| Formula | Case | Theory | Calculated smallest direct gap [eV] |
|---|---|---|---|
| macedonite (PbTiO3) | under biaxial strain of -2.4% in the (001) plane | HSE06 hybrid DFT | 3.849 |